Computed values

Cu2MnSbS4 [Fmm2], spins up-up-down
functional: r2SCAN
total magnetic moment per atom: 0.15 μB/atom

TaMnP(210) surface [Pnma]
functional: r2SCAN
work function: 4.32 eV

Au6ZnSn [C2/m]
functional: r2SCAN
absorptive part ε_2 of the interband dielectric function averaged from 800 to 2500 nm: 44

open-framework Si (Si24) [Cmcm], V_{Si} center, site 8f at 0 0.03 0.09
functional: DD-RSH-CAM
remark: In silicon so small a cell misses the pairing of the vacancy's bonds, so +1 comes out stable, which it isn't, and in r2SCAN the levels were 0.4 eV off
(0/-) acceptor level above the valence band: 0.73 eV
(0/-) acceptor level below the conduction band: 0.26 eV

HoPtSn [P-62m]
functional: r2SCAN
α_a (300 K): 10.0 ppm/°C
coefficient of linear thermal expansion (CLTE) parallel to b at 300 K: 10.0 ppm/°C
lattice thermal expansion coefficient (1/c)(dc/dT) at 300 K: 12.6 ppm/°C

La2Pd4GaSn [P-3m1]
functional: r2SCAN
DOS at the Fermi level (SOC included): 0.57 per eV per atom

YbHgSn [P63mc], -2% biaxial strain in the (0001) plane
functional: PBEsol
lowest zone-centre optic mode frequency (negative when imaginary): 58.16 cm-1

RuW3C2N2 [P3m1]
functional: HSE06
calculated VBM–CBM gap: 0.00 eV

Cu3NbSe2S2 [Cmm2], V_{Se} center
functional: r2SCAN with HSE06 band edges
(+/0) donor level above the valence band: 1.06 eV
(+/0) donor level below the conduction band: 1.25 eV
(0/-) acceptor level above the valence band: 2.05 eV
(0/-) acceptor level below the conduction band: 0.27 eV

Hg3BeS4 [I-42m]
functional: r2SCAN + SOC
remark: The undoped crystal's own electrons and holes change the coefficient by 10 μV/K or more up to 10¹⁸ per cm³ at 900 K, and the second set's often at heavier doping and lower temperature too. Those values hang on the gap, and on giving electrons and holes the same relaxation time. r2SCAN usually makes a gap too narrow. HSE06 gives these bands a gap of 1.38 eV
intrinsic Seebeck coefficient at 600 K with DOS scattering: -627 uV/K
intrinsic Seebeck coefficient at 900 K with DOS scattering: -399 uV/K

Lu6Nb3C8 [P1]
functional: r2SCAN
mass density: 9.73 g/cm^3
decomposition energy (negative if stable): -6 meV atom⁻¹
cohesive energy: 6.88 eV per atom
electronic density of states at the Fermi level N(E_F): 0.14 per eV per atom

Li3LuP2 [P-3m1]
functional: r2SCAN
VB1–VB2 splitting: 0.24 eV